Q: What does r2SCAN with spin–orbit coupling give for n-type carriers in MgPtAu₂O₄ (P2/m, #10) (remark: The undoped crystal's own electrons and holes change the coefficient by 10 μV/K or more up to 10¹⁹ per cm³ at 300 K, up to 10²⁰ at 600 K and up to 10²⁰ at 900 K, and the second set's often at heavier doping and lower temperature too. Those values, of which some even have their sign reversed, hang on the gap, and on giving electrons and holes the same relaxation time. r2SCAN usually makes a gap too narrow. HSE06 gives these bands a gap of 0.75 eV)?
A: The maximum PF/τ at 300 K is 9.1 ×10¹⁰ W/(m K² s), the maximum PF/τ at 600 K is 29 ×10¹⁰ W/(m K² s) and the maximum PF/τ at 900 K is 48 ×10¹⁰ W/(m K² s).

Task: estimate the r2SCAN+rVV10 result for orthorhombic SrZrO₃(010) on a cubic Fe(100) substrate (remark: this method missed its lab check).
Answer: bulk static ε_zz of the film material (z along the film normal) 36.0 and clamped-ion bulk permittivity of the film material in the film thickness direction 4.25

Task: estimate the r2SCAN with spin–orbit coupling result for p-type carriers in lithium tellurate (Li₂TeO₄) (P4₁22, #91) (remark: The holes are so heavy that they may hop rather than move in bands, which the calculation assumes).
Answer: maximum PF/τ at 300 K 7.8 ×10¹⁰ W/(m K² s), maximum PF/τ at 600 K 9.3 ×10¹⁰ W/(m K² s) and maximum PF/τ at 900 K 9.0 ×10¹⁰ W/(m K² s)

Task: estimate the r²SCAN result for SrP₂TeO₈ (P2₁/c, #14).
Answer: second-order elastic constant C44 44.6 GPa, second-order elastic constant C55 59.1 GPa, second-order elastic constant C66 37.4 GPa, second-order elastic constant C15 20.2 GPa, second-order elastic constant C25 3.6 GPa and second-order elastic constant C35 22.7 GPa

Q: What does r²SCAN give for Fe₆ZnGe (P-6m2, #187)?
A: The zinc electric field gradient (V_zz) is 0.60 ×10²¹ V/m², the (V_xx − V_yy)/V_zz at the Zn site is 0.00, the magnitude of e²qQ/h at the Zn site is 1.76 MHz and the highest Zn NQR frequency is 0.529 MHz.

Task: estimate the r²SCAN result for the (001) surface of TiFe2Pt (P4/mmm) (ending in 2 Fe over TiPt).
Answer: work function φ 4.37 eV

Task: estimate the r²SCAN result for Sr₄ScTi₃O₁₂ (Im-3m, #229).
Answer: slope of ln(magnetic moment) vs. ln(volume) 0.89 and bulk modulus of elasticity 172 GPa

Task: estimate the r²SCAN result for CdGaAsS (R3m, #160).
Answer: maximum Pockels coefficient r_max 3.04 pm/V, maximum electro-optic figure of merit n³r 66.6 pm/V and max. EO figure of merit n³r/ε_r (ε_r parallel to the field) 5.90 pm/V

Q: What does HSE give for Nb₄TiMo (P-3m1, #164)?
A: The calculated bandgap energy is 0.00 eV.

Q: What does HSE06 with spin–orbit coupling give for p-type carriers in WMo₂Te₄Se₂ (P3m1, #156)?
A: The S (900 K, doping 1e+18 cm⁻³) is -156 μV K⁻¹, the S (900 K, doping 1e+19 cm⁻³) is 389 μV K⁻¹, the S (900 K, doping 1e+20 cm⁻³) is 279 μV K⁻¹ and the S (900 K, doping 1e+21 cm⁻³) is 138 μV K⁻¹.

Task: estimate the r²SCAN result for HfFe₆Ga₆ (Immm, #71).
Answer: mass density 8.60 g/cc, formation energy ΔE_cp relative to the most competing phases -34 meV per atom, cohesion energy 4.20 eV atom⁻¹ and DOS at E_F 0.37 per eV per atom

Task: estimate the r2SCAN with spin–orbit coupling result for p-type carriers in MgSc₂O₄ (Fd-3m, #227).
Answer: maximum PF/τ at 300 K 26 ×10¹⁰ W/(m K² s), maximum PF/τ at 600 K 50 ×10¹⁰ W/(m K² s) and maximum PF/τ at 900 K 58 ×10¹⁰ W/(m K² s)

Q: What does r²SCAN give for Sr₂ZnGa₃ (Cm, #8)?
A: The absorption cross section per unit volume of a small sphere in water from 400 to 700 nm is 12 μm²/μm³ and the absorption cross section per unit volume of a small sphere in water from 700 to 1350 nm is 4.4 μm²/μm³.

Task: estimate the r2SCAN+rVV10 result for Ta₂Mo₂O₁₁ (R-3m, #166).
Answer: magnitude of e²qQ/h at the Mo site 0.798 MHz and highest Mo NQR frequency 0.239 MHz

Task: estimate the r²SCAN result for MgPd₂Zn₂ (C2/m, #12).
Answer: unscreened plasma energy of the conduction electrons 6.45 eV, minimum Drude plasma frequency over polarization directions 5.12 eV, lowest bulk plasmon energy 12.61 eV, −ε_1/ε_2 at 633 nm 1.2, α_s (opaque sample) 30 % and daylight transmittance of a 10 nm film 41 %

Q: What does optB86b-vdW give for YSeO₃F (P2₁/c, #14)?
A: The calculated width of the largest electronic gap close to E_F is 4.430 eV and the calculated gap between the highest occupied and lowest unoccupied levels is 4.430 eV.